Q: What does SevenNet-0 (machine-learned potential) give for K3RbBr4F4 (No. 38)?
A: The volume of the conventional unit cell (24 atoms) is 635.1 Å³.

Task: estimate the rVV10 result for YCl3 (C2/m).
Answer: volume of the unit cell (16 atoms) 477.9 Å³

Q: What does RPBE+D3 give for GaInTe2 (No. 186)?
A: The unit cell volume is 272.0 Å³ and the number of formula units Z is 2.

Task: estimate the optB86b-vdW result for Si2H2BrCl (No. 6).
Answer: unit-cell volume (6 atoms) 131.5 Å³

Q: What does PET-MAD-S 1.6 (machine-learned potential) give for MgZnSe2 (P3m1)?
A: The volume of the conventional unit cell is 98.21 Å³ and the number of atoms in the cell is 4.

Q: What does GGA-PBEsol give for LaRbSSe (No. 160)?
A: The cell volume (hexagonal axes) is 375.9 Å³ and the number of atoms in the cell is 12.

Q: What does r²SCAN give for Cd2Pb3Sn3S8 (Pmm2)?
A: The volume of the unit cell is 390.3 Å³ and the number of atoms in the cell is 16.

Q: What does EAM (force field) give for 4H-Cu (No. 194)?
A: The cell volume V (4 atoms) is 47.60 Å³ and the volume per atom is 11.90 Å³.

Task: estimate the r2SCAN-L result for ZrHfGeN (No. 187).
Answer: volume of the conventional unit cell (8 atoms) 124.7 Å³

Task: estimate the LDA result for TaTe4 (No. 124).
Answer: volume of the unit cell (10 atoms) 276.8 Å³ and volume per atom 27.68 Å³

Q: What does HSE give for monoclinic ZrO2 (No. 14)?
A: The unit cell volume (12 atoms) is 140.5 Å³.

Q: What does GGA-PBEsol give for Zn2Cd4SSe5 (No. 156)?
A: The cell volume is 306.9 Å³ and the number of formula units Z is 1.

Q: What does GGA-PBEsol give for CoGe2 (No. 225)?
A: The cell volume (12 atoms) is 174.3 Å³.

Q: What does SevenNet-l3i5 (machine-learned potential) give for MgCdZnSe2S (P1)?
A: The unit cell volume (12 atoms) is 306.1 Å³.

Q: What does PET-OMat-S (machine-learned potential) give for NbRuN2 (No. 10)?
A: The conventional cell volume (12 atoms) is 124.6 Å³ and the volume per atom is 10.39 Å³.

Q: What does r²SCAN give for Pd5Mn3 (No. 65)?
A: The conventional cell volume is 237.3 Å³ and the number of atoms in the cell is 16.